DFT results

When Y2Zn5Al3 (space group Ibam) is calculated with DFT-r2SCAN, the mean ε2 over 800–2500 nm (interband only, no Drude term) is 21. We ran DFT-r2SCAN on YCo₉Si₂ (space group #141) and found that its cell volume per atom is 12.2 A^3/atom. When Si6B7P7H36 (space group R3m) is calculated with DFT-r2SCAN, the net magnetic moment μ is 0.00 Bohr magnetons per atom. When a Sc-on-Ga antisite (Sc_Ga) in ScGa₇N₈ (space group #8) (site 2a at 0.09 0 0.67, in the growth that favours it most) is calculated with r2SCAN with HSE06 band edges, the formation energy (EF = Eg/2) is 0.95 eV. When C on N's site in Si2ON2 (space group Cmc21) is calculated with r2SCAN with HSE06 band edges, the (0/+1) thermodynamic transition level above the valence band edge is 0.33 eV, the (0/+1) thermodynamic transition level below the conduction band edge is 6.28 eV, the (-1/0) thermodynamic transition level above the valence band edge is 2.79 eV and the (-1/0) thermodynamic transition level below the conduction band edge is 3.82 eV. When Ac₂Mn₂O₃Se₂ (space group #139) is calculated with DFT-r2SCAN, the Mn 3d PDOS per atom integrated over occupied states is 5.3, the mean energy of the filled manganese 3d states measured from the valence band edge is -3.06 eV, the Ac 6d PDOS per atom integrated over occupied states is 1.2, the mean energy of the filled actinium 6d states measured from the valence band edge is -3.51 eV, the Ac 5f PDOS per atom integrated over occupied states is 0.4 and the mean energy of the filled actinium 5f states measured from the valence band edge is -2.90 eV. We ran DFT-r2SCAN on a neutral Co vacancy defect (v_Co) in ZrRuCo₂B (space group #123) (30-atom cell) and found that its DOS near EF (about ±0.4 eV) is 0.376 states/eV per atom, its spin polarization near the Fermi level is -25.45 %, its total spin moment per cell is 6.474 μB and its maximum site-projected spin moment is 1.087 μB. When Cs₃TcF₇ (space group #127) is calculated with DFT-r2SCAN, the mean Tc spin magnetic moment including the spin polarization it induces is 3 μB. We ran DFT-r2SCAN on Mg11Pd4Au9 (space group Cmmm) and found that its cell volume per atom is 17.1 A^3/atom. When holes in RbSb2 (space group C2/m) is calculated with HSE06 + spin-orbit coupling, the (S²σ/τ)_max at T = 300 K is 3.6 ×10¹⁰ W/(m K² s), the (S²σ/τ)_max at T = 600 K is 9.7 ×10¹⁰ W/(m K² s) and the (S²σ/τ)_max at T = 900 K is 16 ×10¹⁰ W/(m K² s). We ran DFT-r2SCAN on delafossite CuAlO2 (space group R-3m) (+1% uniaxial strain along [0001]) and found that its lowest optical phonon frequency at Γ (imaginary shown as negative) is 155.6 cm⁻¹, its orientation-averaged phonon thermal conductivity at 300 K is 64.20 W/(m·K), its lattice thermal conductivity perpendicular to the c axis at 300 K is 58.35 W/(m·K), its lattice thermal conductivity parallel to c (300 K) is 75.88 W/(m·K) and its Tr(κL)/3 at 300 K with zero isotopic mass variance is 65.04 W/(m·K). Experiment gives unstrained CuAlO2 (delafossite, R-3m) a thermal conductivity of 3.5 W/(m K) (298 K) and a thermal conductivity of 3.5 W/(m K) (298 K, bulk material). We ran r2SCAN+rVV10 on a NiAl(110)/MoC(101̄0) stack and found that its work of separation W_sep is 3.98 J m-2, its effective work of adhesion min(W_sep, 2γ_metal) is 3.98 J m-2, its Young's contact angle is 7 ° and its film–substrate separation is 1.58 Å. We ran r2SCAN+rVV10 on amorphous As₄₅S₅₅ (remark: a learned potential made the glass) and found that its phonon heat capacity Cv(100 K) in the harmonic approximation is 0.275 J/g·K, its phonon heat capacity Cv(150 K) in the harmonic approximation is 0.352 J/g·K, its phonon heat capacity Cv(200 K) in the harmonic approximation is 0.398 J/g·K, its phonon heat capacity Cv(250 K) in the harmonic approximation is 0.425 J/g·K, its phonon heat capacity Cv(300 K) in the harmonic approximation is 0.441 J/g·K and its phonon heat capacity Cv(400 K) in the harmonic approximation is 0.459 J/g·K. We ran DFT-PBEsol on a (010)-oriented HfRh₆Al₅ surface (space group #65) (18.9 Å film) and found that its electron work function is 4.99 eV. When NH₄AgMoS₄ (space group #82) is calculated with r2SCAN+rVV10, the computed minimum direct band gap is 1.73 eV. We ran DFT-r2SCAN on Ba₂GeSi (space group #11) and found that its average QTAIM charge of Ba is 1.13 e, its average QTAIM charge of Ge is -1.17 e and its average QTAIM charge of Si is -1.08 e. When Cs₂HAsO₄·2H₂O (space group #14) is calculated with DFT-r2SCAN, the Fröhlich polaron constant α of conduction electrons is 4.30, the polaronic binding energy of a conduction electron is 151 meV, the electron polaron effective mass is 1.4 m_0 and the mean LO phonon frequency ωLO is 33 meV. When CdCl2-type NiCl2 (space group R-3m) is calculated with DFT-PBEsol, the ΔHf is -0.67 eV/atom. When it is measured, the formation enthalpy is -305.3 kJ/mol (298 K). We ran DFT-r2SCAN on a neutral Te vacancy defect (Va_Te) in Ag₂V₃TeS₆ (space group #6) (Te-rich) and found that its unrelaxed defect formation energy is 1.08 eV and its change in total magnetic moment is 0.1 μB. When AlClBr2 (space group P1) is calculated with DFT (LDA) (remark: doubtful: it includes the strain energy of another functional's geometry), the ΔHf is -1.56 eV/atom. When Mn₃Si₂O(PO₄)₆ (space group #167) is calculated with r2SCAN+U, the ΔHf is -2.37 eV/atom. We ran r2SCAN + spin-orbit coupling on TiGeTe6 (space group C2/m) (remark: The undoped crystal's own electrons and holes change the coefficient by 10 μV/K or more up to 10¹⁹ per cm³ at 600 K and up to 10²⁰ at 900 K, and the second set's often at heavier doping and lower temperature too. Those values, of which some even have their sign reversed, hang on the gap, and on giving electrons and holes the same relaxation time. r2SCAN usually makes a gap too narrow. HSE06 gives these bands a gap of 0.48 eV) and found that its intrinsic conductivity per unit relaxation time (σ/τ) along the best-conducting principal axis at T = 300 K is 0.0098 ×10¹⁸ per Ω m s, its intrinsic conductivity per unit relaxation time (σ/τ) along the best-conducting principal axis at T = 600 K is 0.64 ×10¹⁸ per Ω m s, its intrinsic conductivity per unit relaxation time (σ/τ) along the best-conducting principal axis at T = 900 K is 3.1 ×10¹⁸ per Ω m s, its undoped σ/τ along the second-best conducting axis at 300 K is 0.0086 ×10¹⁸ per Ω m s, its undoped σ/τ along the second-best conducting axis at 600 K is 0.64 ×10¹⁸ per Ω m s and its undoped σ/τ along the second-best conducting axis at 900 K is 2.9 ×10¹⁸ per Ω m s. We ran r2SCAN+rVV10 on chalcopyrite zinc silicon arsenide (space group #122) and found that its maximum directional lattice thermal conductivity at 300 K from the Boltzmann transport equation with r2SCAN is 23.58 W/(m·K). When interstitial Cu in La3Cu3Bi4 (space group I-43d) (in the growth that favours it most) is calculated with r2SCAN+rVV10 with HSE06 band edges, the formation energy (EF = Eg/2) is 1.39 eV.